Ni6InSb in No. 25 by r2SCAN meta-GGA → magnitude of e²qQ/h at the Sb site 31.9 MHz, highest Sb NQR frequency 8.67 MHz
Ba2CuAuSb2 in P-6m2 by r²SCAN+rVV10 → magnitude of e²qQ/h at the Cu site 41.9 MHz, highest Cu NQR frequency 20.9 MHz
Cs2K2B10O17 in No. 15 by r2SCAN meta-GGA → magnitude of e²qQ/h at the K site 4.40 MHz, highest K NQR frequency 2.53 MHz
Ti2Mo6Al in No. 12 by r2SCAN meta-GGA → magnitude of e²qQ/h at the Al site 0.986 MHz, highest Al NQR frequency 0.262 MHz